Computed values

[r2SCAN] keatite (O2Si) (P43212, no. 96), element: O: average O 1s screening shift = 3.49 eV
[r2SCAN] Ba2HgTeO6 (C2/m), element: O: average O 1s screening shift = 1.27 eV